Calculated properties

A nitrogen dopant on an oxygen site (N(O)) in NiAs-type BaO [P63/mmc, No. 194] (under the most favorable growth conditions for the defect) was studied in r²SCAN with HSE06 band edges, where its formation energy ΔE_f with the Fermi level at the center of the bandgap equals 1.34 eV.